At the r2SCAN level, Sc4BSeS2 (No. 119) shows a shear modulus of 70.5 GPa, a Young's modulus of 170 GPa, a Poisson ratio of 0.21, a density of 3.88 g/cm³, a hydrostatic bulk modulus of 96.2 GPa and a universal anisotropy index of 0.30.
At the r2SCAN+rVV10 level, MgGa2Te4 (No. 166) shows a quadrupole coupling size (Ga) of 21.8 MHz and a highest NQR line (Ga) of 10.9 MHz.
At the HSE06 level, the Bi(Si) defect in amorphous Si42.86N57.14 (remark: this method missed its lab check in oxides; a learned potential made the glass; only 3 of 6 sites gave a value) shows a standard deviation over sites of the vertical level above valence band (charge 0 to +1) of 0.38 eV.
According to r2SCAN, Sc4BiSe3 (No. 65) has a density of states within about 0.4 eV of the Fermi level of 0.533 states/eV per atom and an energy relative to the I4/mmm order of -23.39 meV/atom.
At the r2SCAN+rVV10 level, γ-CuI (F-43m) shows a magnetic moment of 0.00 μB per atom.
At the HSE06 + spin-orbit coupling level, valence-band holes in Mg2InTaO6 (No. 146) shows a highest power factor over relaxation time (300 K) of 21 ×10¹⁰ W/(m K² s), a highest power factor over relaxation time (600 K) of 37 ×10¹⁰ W/(m K² s) and a highest power factor over relaxation time (900 K) of 39 ×10¹⁰ W/(m K² s).
According to r2SCAN+rVV10 shifted to the HSE06 gap, Fr2AuSbCl6 (No. 225) has a refractive index at long wavelengths of 2.40, an electronic permittivity of 5.74, a refractive index at 589 nm of 3.18, an onset of direct absorption at 1 per μm of 2.29 eV, a calculated onset above band gap of 1.35 eV and an onset of direct absorption at 10 per μm of 2.29 eV.
At the HSE06 level, CoBr2·4H2O (P21/c) shows a calculated least direct gap of 4.63 eV.
According to r2SCAN+rVV10 shifted to the HSE06 gap, MnInAlTe4 (No. 82) has a refractive index at 589 nm (across c) of 3.11 and a refractive index at 589 nm (along c) of 3.09.
According to r2SCAN, the (100) surface of BaPdO3 (No. 12) (film thickness 14.6 Å) has a calculated smallest direct gap of 2.000 eV.
At the r2SCAN with HSE06 band edges level, the V(Ge) defect in SrGeO3 (strontium germanate) (No. 2) (2i site at (0.25, 0.79, 0.71), under the growth conditions most favorable for the defect) shows a formation energy with Fermi level at valence band top (charge +2) of 1.94 eV, a formation energy with Fermi level at valence band top (charge +1) of 3.03 eV, a formation energy with Fermi level at valence band top (charge 0) of 4.63 eV, a formation energy with Fermi level at valence band top (charge -1) of 6.88 eV, a formation energy with Fermi level at valence band top (charge -3) of 13.65 eV and a formation energy with Fermi level at valence band top (charge -4) of 17.77 eV.
According to r2SCAN, CaMg(TeO3)2 (No. 15) has a distance to the next valence band of 0.13 eV.